Simulation summary

At the r²SCAN level, MnCo3B4 in Pm shows a unit cell volume (Z = 1) of 62.56 Å³ and a volume per atom of 7.820 Å³.

According to r²SCAN, In2 Ir1 La6 in P-62m, #189 has a conventional cell volume (9 atoms) of 284.7 Å³.

At the PBE+D3(BJ) level, alpha-lithium gallate in R-3m, #166 shows a unit cell volume (hexagonal axes, Z = 3) of 107.9 Å³.

At the SevenNet-0 (machine-learned potential) level, PbZrO3 in P4mm shows a cell volume (Z = 1) of 76.14 Å³ and a volume per atom of 15.23 Å³.

According to PW91, akimotoite (magnesium metasilicate) in R-3, #148 has a unit cell volume (hexagonal axes) of 270.7 Å³ and a number of atoms in the cell of 30.

At the r²SCAN level, In1 Pt2 Y2 in Immm, #71 shows a volume of the unit cell (10 atoms) of 219.6 Å³.

According to PBEsol, Cl6 Cs2 Ga1 Na1 in P4/mmm, #123 has a cell volume of 274.5 Å³ and a number of atoms in the cell of 10.

At the PBE level, rock-salt sodium iodide shows a unit-cell volume (8 atoms) of 279.2 Å³.

According to r²SCAN, Ni9ZnSi2 in P4/mmm has a unit-cell volume (12 atoms) of 127.3 Å³ and a volume per atom of 10.61 Å³.

At the r²SCAN level, Ca2MgPt3Si4 in P-4m2 shows a unit cell volume (Z = 1) of 179.3 Å³.

According to r²SCAN, Au3 Bi2 Rb3 in R-3m, #166 has a unit-cell volume (hexagonal axes, Z = 3) of 828.2 Å³.

At the MACE-MPA-0 (machine-learned potential) level, rutile-type palladium(II) fluoride in P42/mnm, #136 shows a volume of the unit cell (6 atoms) of 87.37 Å³.